monolayer GaSe/TaSe2 interface | r2SCAN+rVV10 | unrelaxed work of separation 0.249 J/m² | spacing 3.477 Å | work function of the contact 5.610 eV | change of vacuum level on adding the sheet -0.233 eV
monolayer PtTe2/Ni(111) interface | r2SCAN+rVV10 | unrelaxed work of separation 1.63 J/m² | spacing 2.29 Å | work function of the contact 5.08 eV | change of vacuum level on adding the sheet -0.361 eV
monolayer InSe on PdTe2 | r2SCAN+rVV10 | unrelaxed work of separation 0.287 J/m² | spacing 3.18 Å | work function of the contact 4.79 eV | change of vacuum level on adding the sheet -0.0416 eV
monolayer SnSe/ZrN(100) interface | r2SCAN+rVV10 (remark: the sheet didn't stay whole) | unrelaxed work of separation 1.35 J/m² | spacing 2.89 Å | work function of the contact 2.25 eV | change of vacuum level on adding the sheet 1.23 eV
monolayer BiOCl/ZrN(100) interface | r2SCAN+rVV10 | unrelaxed work of separation 0.948 J/m² | spacing 2.77 Å | work function of the contact 2.16 eV | change of vacuum level on adding the sheet 1.77 eV
monolayer TiS3/In(001) interface | r2SCAN+rVV10 | unrelaxed work of separation 0.466 J/m² | spacing 3.112 Å | work function of the contact 4.028 eV | change of vacuum level on adding the sheet 0.920 eV
monolayer GaS/ZrTe2 interface | r2SCAN+rVV10 | unrelaxed work of separation 0.218 J/m² | spacing 3.58 Å | work function of the contact 5.03 eV | change of vacuum level on adding the sheet -0.0873 eV
monolayer WS2 on Mg(10-10) | r2SCAN+rVV10 | unrelaxed work of separation 0.487 J/m² | spacing 2.55 Å | work function of the contact 3.74 eV
monolayer WSSe (S side down)/NbSe2 interface | r2SCAN+rVV10 | unrelaxed work of separation 0.303 J/m² | spacing 3.34 Å | work function of the contact 5.75 eV | change of vacuum level on adding the sheet -0.971 eV
monolayer GaS/Co(0001) interface | r2SCAN+rVV10 | unrelaxed work of separation 0.858 J/m² | spacing 2.26 Å | work function of the contact 5.09 eV | change of vacuum level on adding the sheet -0.920 eV
monolayer Bi2Te3/PdTe2 interface | r2SCAN+rVV10 | unrelaxed work of separation 0.281 J/m² | spacing 3.371 Å | work function of the contact 4.794 eV | change of vacuum level on adding the sheet -0.144 eV
monolayer SnS2/V(100) interface | r2SCAN+rVV10 (remark: the sheet didn't stay whole) | unrelaxed work of separation 9.125 J/m² | spacing 1.12 Å | work function of the contact 3.879 eV | change of vacuum level on adding the sheet 1.878 eV
monolayer MoSi2N4/Cr(100) interface | r2SCAN+rVV10 | unrelaxed work of separation 1.27 J/m² | spacing 2.20 Å | work function of the contact 4.12 eV | change of vacuum level on adding the sheet -0.663 eV
monolayer MoS2/Al(110) interface | r2SCAN+rVV10 | unrelaxed work of separation 0.736 J/m² | spacing 2.41 Å | work function of the contact 4.02 eV | change of vacuum level on adding the sheet 0.528 eV
monolayer PdSe2/Al(100) interface | r2SCAN+rVV10 (remark: the sheet didn't stay whole) | unrelaxed work of separation 3.219 J/m² | spacing 1.784 Å | work function of the contact 4.427 eV | change of vacuum level on adding the sheet 0.939 eV